We ran vdW-DF3-opt2 on the tetragonal Zr4NO (110) surface (I41md) (8.0 Å film) and found that its average DOS within approximately ±0.2 eV of the Fermi level is 1.193 states/eV per atom.

When orthorhombic La2Pt4Al3 (Cmce) is calculated with r2SCAN, the electron occupation of the 3p subshell per aluminum atom is 2.1 and the aluminum 3p band centre (filled states only, Fermi level at zero) is -3.63 eV.